Simulation summary

aluminum nitride, Ge-on-Al substitution complexed with a Si-on-Al substitution; HSE06; metastable transition level ε(+1/+2) measured from the VBM: 4.42 eV; metastable transition level ε(+1/+2) measured down from the CBM: 1.18 eV; metastable transition level ε(0/+1) measured from the VBM: 3.74 eV; metastable transition level ε(0/+1) measured down from the CBM: 1.85 eV; metastable transition level ε(−1/0) measured from the VBM: 5.42 eV; metastable transition level ε(−1/0) measured down from the CBM: 0.18 eV
monoclinic gallium(III) oxide, S-on-O substitution complexed with a Li interstitial; HSE06; metastable transition level ε(+3/+4) measured from the VBM: 0.30 eV; metastable transition level ε(+3/+4) measured down from the CBM: 3.88 eV; metastable transition level ε(+2/+3) measured from the VBM: 1.85 eV; metastable transition level ε(+2/+3) measured down from the CBM: 2.34 eV; metastable transition level ε(+1/+2) measured from the VBM: 0.77 eV; metastable transition level ε(+1/+2) measured down from the CBM: 3.42 eV
gallium antimonide, H interstitial; r2SCAN (remark: the host may rearrange around H_i(-1)); metastable transition level ε(−1/0) measured from the VBM: 0.05 eV
beta-silicon nitride (space group P6<sub>3</sub>/m, No. 176), C-on-Si substitution complexed with a Ge-on-Si substitution; HSE06 (remark: the host may rearrange around C_Si–Ge_Si(-4); some electrons of C_Si–Ge_Si(-4) may be the host's own; C_Si–Ge_Si(-4) may not be converged); metastable transition level ε(−4/−3) measured from the VBM: 4.78 eV; metastable transition level ε(−4/−3) measured down from the CBM: 1.00 eV
cubic yttria, Ca-on-Y substitution complexed with a Ca-on-Y substitution; PBE0; metastable transition level ε(−1/0) measured from the VBM: 1.53 eV; metastable transition level ε(−2/−1) measured from the VBM: 1.48 eV
gallium(III) nitride, F-on-N substitution complexed with a Mg-on-Ga substitution; r2SCAN; metastable transition level ε(−1/0) measured from the VBM: 2.26 eV
tetragonal zirconium orthosilicate (space group I4<sub>1</sub>/amd, No. 141), vacancy on the Si sublattice complexed with a H interstitial; r2SCAN (remark: the host may rearrange around v_Si–H_i(0)); metastable transition level ε(−1/0) measured from the VBM: 2.08 eV
hexagonal lanthana (space group P-3m1, No. 164), Ge-on-La substitution complexed with a Zr-on-La substitution; r2SCAN (remark: Ge_La–Zr_La(0) has rearranged away from the named sites; the host may rearrange around Ge_La–Zr_La(0)); metastable transition level ε(0/+1) measured from the VBM: 1.91 eV; metastable transition level ε(−1/0) measured from the VBM: 3.82 eV
monoclinic hafnia, Ba-on-Hf substitution complexed with a N-on-O substitution; r2SCAN; metastable transition level ε(+1/+2) measured from the VBM: 1.25 eV; metastable transition level ε(−2/−1) measured from the VBM: 2.61 eV; metastable transition level ε(−3/−2) measured from the VBM: 2.09 eV
HfZrO4 (space group Pc), Sc on Hf's site next to W on Hf's site, an ordered alloy; HSE06; metastable transition level ε(−3/−2) measured from the VBM: 5.15 eV; metastable transition level ε(−3/−2) measured down from the CBM: 0.44 eV
cubic scandia, N-on-O substitution complexed with a H interstitial; HSE06; metastable transition level ε(+3/+4) measured from the VBM: 0.94 eV; metastable transition level ε(+3/+4) measured down from the CBM: 4.76 eV; metastable transition level ε(+2/+3) measured from the VBM: 1.36 eV; metastable transition level ε(+2/+3) measured down from the CBM: 4.34 eV; metastable transition level ε(+1/+2) measured from the VBM: 1.73 eV; metastable transition level ε(+1/+2) measured down from the CBM: 3.97 eV
hafnon (hafnium orthosilicate), vacancy on the Hf sublattice; r2SCAN (remark: v_Hf(-4) may not be converged); metastable transition level ε(−4/−3) measured from the VBM: 1.31 eV
gallium(III) phosphide, vacancy on the P sublattice complexed with a H interstitial; r2SCAN (remark: v_P–H_i can rearrange into a lower defect); metastable transition level ε(+1/+2) measured from the VBM: 0.73 eV; metastable transition level ε(0/+1) measured from the VBM: 0.37 eV
zinc-blende AlAs (space group F-43m), C on As's site next to interstitial H; HSE06; metastable transition level ε(−1/0) measured from the VBM: 2.03 eV; metastable transition level ε(−1/0) measured down from the CBM: 0.06 eV; metastable transition level ε(−2/−1) measured from the VBM: 1.28 eV; metastable transition level ε(−2/−1) measured down from the CBM: 0.81 eV
monoclinic IGZO (space group P2/m, No. 10), Hf-on-In substitution complexed with a vacancy on the Ga sublattice, ordered alloy; r2SCAN (remark: Hf_In–v_Ga can rearrange into a lower defect); metastable transition level ε(−1/0) measured from the VBM: 0.40 eV
alpha-quartz silicon dioxide (space group P3<sub>2</sub>21, No. 154), C-on-O substitution complexed with a N-on-O substitution; HSE06 (remark: C_O–N_O(-1) has rearranged away from the named sites; C_O–N_O(-1) may not be converged); metastable transition level ε(−2/−1) measured from the VBM: 7.00 eV; metastable transition level ε(−2/−1) measured down from the CBM: 0.79 eV
bixbyite indium(III) oxide, vacancy on the In sublattice complexed with a H interstitial; HSE06; metastable transition level ε(−1/0) measured from the VBM: 1.69 eV; metastable transition level ε(−1/0) measured down from the CBM: 0.91 eV; metastable transition level ε(−2/−1) measured from the VBM: 1.58 eV; metastable transition level ε(−2/−1) measured down from the CBM: 1.02 eV
indium(III) phosphide, antisite P on the In sublattice complexed with antisite P on the In sublattice; HSE06; metastable transition level ε(+1/+2) measured from the VBM: 1.19 eV; metastable transition level ε(+1/+2) measured down from the CBM: 0.17 eV; metastable transition level ε(0/+1) measured from the VBM: 1.08 eV; metastable transition level ε(0/+1) measured down from the CBM: 0.28 eV; metastable transition level ε(−2/−1) measured from the VBM: 0.71 eV; metastable transition level ε(−2/−1) measured down from the CBM: 0.64 eV
4H-SiC (space group P63mc), C on Si's site next to P on Si's site; HSE06; metastable transition level ε(0/+1) measured from the VBM: 3.00 eV; metastable transition level ε(0/+1) measured down from the CBM: 0.14 eV; metastable transition level ε(−1/0) measured from the VBM: 2.93 eV; metastable transition level ε(−1/0) measured down from the CBM: 0.21 eV